Simulation summary

With r2SCAN with HSE06 band edges, we obtain for S on F's site in ZrF4 (P21/c) (site 4e at 0.14 0.66 0.52) (remark: further charges may be stable) a zero-phonon line (ZPL) for hole capture at q = -1 of 5.12 eV, a dFC (hole capture, initial charge state -1) of 1.34 eV, a mean energy of the phonons coupled to hole capture by a centre of charge -1 of 53 meV, a lower-bound estimate of the Huang–Rhys parameter S for hole trapping in charge state -1 of 25.4, a classical barrier height Eb for nonradiative h⁺ capture at q = -1 of 2.67 eV and a luminescence band maximum for radiative capture of a hole by the defect with charge -1 of 3.78 eV.

With r2SCAN with HSE06 band edges, we obtain for a Cl dopant on an O site in BiO4Te (C2) (crystallographic site 4c, frac. coords. [0.1, 0.3, 0.36]) a zero-phonon line (ZPL) for hole capture at q = -1 of 2.03 eV, a dFC (hole capture, initial charge state -1) of 1.21 eV, a mean energy of the phonons coupled to hole capture by a centre of charge -1 of 36 meV, a lower-bound estimate of the Huang–Rhys parameter S for hole trapping in charge state -1 of 33.5, a classical barrier height Eb for nonradiative h⁺ capture at q = -1 of 0.14 eV and a luminescence band maximum for radiative capture of a hole by the defect with charge -1 of 0.83 eV.

With DD-RSH-CAM, we obtain for W at an interstitial site in PZT 50/50 (R3m) (remark: further charges may be stable) a zero-phonon line (ZPL) for hole capture at q = +5 of 2.24 eV, a mean energy of the phonons coupled to hole capture by a centre of charge +5 of 74 meV and a full width at half maximum of the emission band at 300 K for hole capture at charge +5 of 0.54 eV.

Calculations on a vanadium dopant on a Bi site in rhombohedral silver bismuth selenide with r2SCAN with HSE06 band edges yield a zero-phonon line (ZPL) for hole capture at q = -1 of 0.40 eV, a dFC (hole capture, initial charge state -1) of 0.15 eV, a mean energy of the phonons coupled to hole capture by a centre of charge -1 of 15 meV, a lower-bound estimate of the Huang–Rhys parameter S for hole trapping in charge state -1 of 9.6, a classical barrier height Eb for nonradiative h⁺ capture at q = -1 of 0.10 eV and a luminescence band maximum for radiative capture of a hole by the defect with charge -1 of 0.25 eV.

Calculations on S on Sn's site in 2H-SnS2 (P-3m1) with r2SCAN+rVV10 with HSE06 band edges (remark: further charges may be stable) yield a ZPL position for electron capture by a center of charge +1 of 2.02 eV, a lattice reorganization energy λ (e⁻ capture, initial q = +1) of 0.27 eV, an avg. phonon energy (e⁻ capture at q = +1) of 33 meV, a Huang–Rhys factor S (lower bound, electron capture, q = +1) of 8.3, a classical activation energy for non-radiative electron capture by a centre of charge +1 of 2.82 eV and a PL band maximum ħω_max for radiative capture of a CBM electron in charge state +1 of 1.75 eV.

Calculations on a N dopant on an O site in Al5Bi3O12 (Ia-3d) with r2SCAN with HSE06 band edges (remark: further charges may be stable) yield a ZPL position for electron capture by a center of charge 0 of 3.25 eV, a lattice reorganization energy λ (e⁻ capture, initial q = 0) of 0.87 eV, an avg. phonon energy (e⁻ capture at q = 0) of 59 meV, a Huang–Rhys factor S (lower bound, electron capture, q = 0) of 14.9, a classical activation energy for non-radiative electron capture by a centre of charge 0 of 1.61 eV and a PL band maximum ħω_max for radiative capture of a CBM electron in charge state 0 of 2.37 eV.

Calculations on a Be dopant on a B site in B2CaGeO6 (R-3) with r2SCAN with HSE06 band edges (remark: further charges may be stable) yield a ZPL position for electron capture by a center of charge 0 of 4.67 eV, a lattice reorganization energy λ (e⁻ capture, initial q = 0) of 1.34 eV, an avg. phonon energy (e⁻ capture at q = 0) of 79 meV, a Huang–Rhys factor S (lower bound, electron capture, q = 0) of 16.8, a classical activation energy for non-radiative electron capture by a centre of charge 0 of 2.07 eV and a PL band maximum ħω_max for radiative capture of a CBM electron in charge state 0 of 3.33 eV.

Calculations on a Tm dopant on a Ca site in double perovskite CaMoO6Sr2 with r2SCAN with HSE06 band edges (remark: further charges may be stable; Its formation energy is below zero at every Fermi level, so either the crystal takes up this defect in bulk, or a competing phase that would limit it isn't listed) yield a zero-phonon line (ZPL) for hole capture at q = 0 of 3.18 eV, a dFC (hole capture, initial charge state 0) of 0.76 eV, a mean energy of the phonons coupled to hole capture by a centre of charge 0 of 76 meV, a lower-bound estimate of the Huang–Rhys parameter S for hole trapping in charge state 0 of 10.0, a classical barrier height Eb for nonradiative h⁺ capture at q = 0 of 1.91 eV and a luminescence band maximum for radiative capture of a hole by the defect with charge 0 of 2.42 eV.

With DD-RSH-CAM, we obtain for a Pt dopant on a Ta site in B-tantala (remark: further charges may be stable) a ZPL position for electron capture by a center of charge 0 of 3.39 eV, a lattice reorganization energy λ (e⁻ capture, initial q = 0) of 1.47 eV, an avg. phonon energy (e⁻ capture at q = 0) of 48 meV, a Huang–Rhys factor S (lower bound, electron capture, q = 0) of 30.4, a classical activation energy for non-radiative electron capture by a centre of charge 0 of 0.62 eV and a PL band maximum ħω_max for radiative capture of a CBM electron in charge state 0 of 1.91 eV.

Calculations on Ca vacancy in Ca3ZrSi2O9 (P21/c) (site 4e at 0.36 0.08 0.39) with r2SCAN with HSE06 band edges yield a ZPL position for electron capture by a center of charge -1 of 4.48 eV, a lattice reorganization energy λ (e⁻ capture, initial q = -1) of 1.28 eV, an avg. phonon energy (e⁻ capture at q = -1) of 73 meV, a Huang–Rhys factor S (lower bound, electron capture, q = -1) of 17.6, a classical activation energy for non-radiative electron capture by a centre of charge -1 of 2.00 eV and a PL band maximum ħω_max for radiative capture of a CBM electron in charge state -1 of 3.20 eV.

Calculations on O vacancy in wadsleyite (Mg2SiO4) (Imma) (site 4e at 0 0.25 0.78) with r2SCAN with HSE06 band edges (remark: further charges may be stable) yield a ZPL position for electron capture by a center of charge +2 of 3.87 eV.

Calculations on a Cr dopant on a Cu site in CuSe3ThTl (Cmcm) with r2SCAN+rVV10 with HSE06 band edges yield a ZPL position for electron capture by a center of charge +1 of 1.54 eV, a lattice reorganization energy λ (e⁻ capture, initial q = +1) of 0.36 eV, an avg. phonon energy (e⁻ capture at q = +1) of 16 meV, a Huang–Rhys factor S (lower bound, electron capture, q = +1) of 22.6, a classical activation energy for non-radiative electron capture by a centre of charge +1 of 0.95 eV and a PL band maximum ħω_max for radiative capture of a CBM electron in charge state +1 of 1.17 eV.

Calculations on a Ni dopant on a Zr site in O8SiZr3 (I-42m) (4d site at (0, 0.5, 0.25)) with r2SCAN with HSE06 band edges yield a ZPL position for electron capture by a center of charge -1 of 3.59 eV, a lattice reorganization energy λ (e⁻ capture, initial q = -1) of 0.93 eV, an avg. phonon energy (e⁻ capture at q = -1) of 63 meV, a Huang–Rhys factor S (lower bound, electron capture, q = -1) of 14.9 and a PL band maximum ħω_max for radiative capture of a CBM electron in charge state -1 of 2.66 eV.

Calculations on a Ca monovacancy in Ca2Se3Sr (P-3m1) with r2SCAN+rVV10 with HSE06 band edges yield a ZPL position for electron capture by a center of charge -1 of 2.10 eV, a lattice reorganization energy λ (e⁻ capture, initial q = -1) of 0.42 eV, an avg. phonon energy (e⁻ capture at q = -1) of 22 meV, a Huang–Rhys factor S (lower bound, electron capture, q = -1) of 19.3, a classical activation energy for non-radiative electron capture by a centre of charge -1 of 1.66 eV and a PL band maximum ħω_max for radiative capture of a CBM electron in charge state -1 of 1.68 eV.

With r2SCAN+rVV10 with HSE06 band edges, we obtain for a Cr dopant on a Ti site in O8Pb2Ti3 (C2/m) (Wyckoff position 4h (0, 0.26, 0.5)) a ZPL position for electron capture by a center of charge 0 of 2.01 eV, a lattice reorganization energy λ (e⁻ capture, initial q = 0) of 0.93 eV, an avg. phonon energy (e⁻ capture at q = 0) of 69 meV, a Huang–Rhys factor S (lower bound, electron capture, q = 0) of 13.5, a classical activation energy for non-radiative electron capture by a centre of charge 0 of 0.31 eV and a PL band maximum ħω_max for radiative capture of a CBM electron in charge state 0 of 1.08 eV.

With r2SCAN with HSE06 band edges, we obtain for Sb on Ge's site in Sr3GeO5 (P4/ncc) (remark: further charges may be stable) a zero-phonon line (ZPL) for hole capture at q = -1 of 2.48 eV, a dFC (hole capture, initial charge state -1) of 1.09 eV, a mean energy of the phonons coupled to hole capture by a centre of charge -1 of 47 meV, a lower-bound estimate of the Huang–Rhys parameter S for hole trapping in charge state -1 of 23.1, a classical barrier height Eb for nonradiative h⁺ capture at q = -1 of 0.44 eV and a luminescence band maximum for radiative capture of a hole by the defect with charge -1 of 1.38 eV.